Calculated properties

When the barium lead titanium oxide BaPbTi<sub>2</sub>O<sub>6</sub> in R3m is calculated with DFT (PBE), the unit cell volume (hexagonal axes) is 396.3 Å³ and the number of atoms in the cell is 30.
We ran DFT (r2SCAN) on the Pt-Ni compound PtNi<sub>2</sub> in C2/m and found that its unit cell volume (Z = 4) is 147.9 Å³.
We ran SevenNet-l3i5 (machine-learned potential) on Zn<sub>4</sub>SeO<sub>3</sub> in Amm2 and found that its unit cell volume is 245.7 Å³ and its number of formula units Z is 2.
When the potassium barium iodide K<sub>6</sub>BaI<sub>8</sub> in Fm-3m is calculated with r2SCAN+rVV10, the unit cell volume is 2759 Å³ and the number of formula units Z is 4.
We ran hybrid DFT (HSE06) on the tungsten nitride W<sub>3</sub>N in P6<sub>3</sub>22 and found that its unit cell volume is 104.6 Å³ and its number of atoms in the cell is 8.
We ran DFT (PBEsol) on Ti2N2O in Cmc21 and found that its unit cell volume is 325.4 Å³ and its number of formula units Z is 4.
When In3BiSSeTe4 in Cm is calculated with r2SCAN+D3(BJ), the unit cell volume is 588.5 Å³ and the number of atoms in the cell is 20.
We ran optB86b-vdW on the potassium thallium fluoride KTlF<sub>4</sub> in I4<sub>1</sub>/amd and found that its unit cell volume (Z = 4) is 364.1 Å³.
We ran DFT (r2SCAN) on Zr<sub>2</sub>Nb<sub>2</sub>Ta<sub>4</sub>SiGe<sub>3</sub> in I4mm and found that its unit cell volume is 426.6 Å³, its number of formula units Z is 2 and its volume per atom is 17.77 Å³.
We ran GFN1-xTB (tight binding) on SiC in P-6m2 and found that its unit cell volume (Z = 2) is 46.66 Å³.
When the tantalum niobium boride Ta<sub>3</sub>Nb<sub>3</sub>B<sub>8</sub> in P-1 is calculated with PET-MAD-S 1.6 (machine-learned potential), the unit cell volume is 145.7 Å³ and the number of formula units Z is 1.
We ran DFT (LDA) on SrCoSO<sub>2</sub> in P4/mmm and found that its unit cell volume is 66.27 Å³ and its number of atoms in the cell is 5.
We ran r2SCAN+rVV10 on C<sub>15</sub>H<sub>9</sub>BrN<sub>2</sub>O<sub>3</sub>S in P-1 and found that its unit cell volume (Z = 2) is 682.0 Å³.
When NiAs-type IrSn in P6<sub>3</sub>/mmc is calculated with OFR2, the unit cell volume (Z = 2) is 76.99 Å³.
When the Sc-Zn-Al compound Sc<sub>3</sub>ZnAl<sub>2</sub> in P4/mmm is calculated with r2SCAN+D3(BJ)+SOC, the unit cell volume is 111.5 Å³ and the number of formula units Z is 1.
When the potassium cadmium phosphide KCdP in P-6m2 is calculated with HSEsol, the unit cell volume is 82.71 Å³, the number of formula units Z is 1 and the volume per atom is 27.57 Å³.